DFT results

With r2SCAN, we obtain for SrPt$_{5}$Ge$_{2}$ (#71) a nearest-neighbour bond length d(Pt–Ge) of 2.42 angstrom and a nearest-neighbour bond length d(Sr–Ge) of 3.19 angstrom.
With r2SCAN, we obtain for Sr2MgAu3Ge4 (P-4m2) a nearest-neighbour bond length d(Au–Ge) of 2.55 angstrom, a nearest-neighbour bond length d(Mg–Ge) of 2.71 angstrom and a nearest-neighbour bond length d(Sr–Ge) of 3.37 angstrom.
Calculations on Ca$_{2}$ZnBi$_{2}$ (#14) with r²SCAN+rVV10 yield a nearest-neighbour bond length d(Zn–Bi) of 2.69 angstrom and a nearest-neighbour bond length d(Ca–Bi) of 3.19 angstrom.
Calculations on Rb2Mo2O7 (Ama2) with r2SCAN yield a nearest-neighbour bond length d(Mo–O) of 1.72 angstrom and a nearest-neighbour bond length d(Rb–O) of 2.84 angstrom.
With r2SCAN, we obtain for LuAlO$_{3}$ (#140) a nearest-neighbour bond length d(Al–O) of 1.84 angstrom and a nearest-neighbour bond length d(Lu–O) of 2.28 angstrom.
With r2SCAN, we obtain for rhombohedral DyOF a nearest-neighbour bond length d(Dy–O) of 2.26 angstrom and a nearest-neighbour bond length d(Dy–F) of 2.41 angstrom.
Calculations on Ba$_{8}$Sb$_{5}$Te (#82) with r²SCAN+rVV10 yield a nearest-neighbour bond length d(Ba–Sb) of 3.48 angstrom and a nearest-neighbour bond length d(Ba–Te) of 3.52 angstrom.
Calculations on CsErZnSe$_{3}$ (#63) with r²SCAN+rVV10 yield a nearest-neighbour bond length d(Zn–Se) of 2.42 angstrom, a nearest-neighbour bond length d(Er–Se) of 2.83 angstrom and a nearest-neighbour bond length d(Cs–Se) of 3.60 angstrom.